DFT results

[r²SCAN+D4] C8O4Se2 in Pnnm: magnetic moment per formula unit = 0.00 μB
[WC] BaRu2Sn in R-3m (remark: another spin order may be lower): magnetic moment per formula unit = 0.84 μB
[r2SCAN meta-GGA] Y4Mn7Ge6 in Im-3m: magnetic moment per formula unit = 0.00 μB
[rev-vdW-DF2] HgPSeS2 in P-1: magnetic moment per formula unit = 0.00 μB
[r2SCAN meta-GGA] Ti20Ga7Sn8 in C2/m (remark: the magnetic order is undecided): magnetic moment per formula unit = 6.72 μB
[OFR2] Cu2InCoSe4 in I-42m (remark: another spin order may be lower): magnetic moment per formula unit = 2.26 μB
[r²SCANh] GaTaO4 in C2/m: magnetic moment per formula unit = 0.00 μB
[optB86b-vdW] demicheleite-(Br) (BiSBr): magnetic moment per formula unit = 0.00 μB
[r2SCAN meta-GGA] Ti2Si3C3Sn2 in R3m (remark: another spin order may be lower): magnetic moment per formula unit = 1.06 μB
[r²SCAN+rVV10] AlO(OH) in Cmc21: magnetic moment per formula unit = 0.00 μB
[r2SCAN meta-GGA] YPd2Ge2 in I4/mmm: magnetic moment per formula unit = 0.00 μB
[HSE06 hybrid DFT] CuFeBr2I2 in C2: magnetic moment per formula unit = 0.00 μB
[DFT (PBE)] VNiSi in F-43m (remark: another spin order may be lower): magnetic moment per formula unit = 0.92 μB
[DFT (PBE)] CaFe2Os2B4 in P-4: magnetic moment per formula unit = 2.12 μB
[r²SCAN+rVV10] GaSb2Te4 in R-3m: magnetic moment per formula unit = 0.00 μB
[MS2] SrCo2As2 in I4/mmm (remark: other calculations of this phase find no net moment): magnetic moment per formula unit = 1.19 μB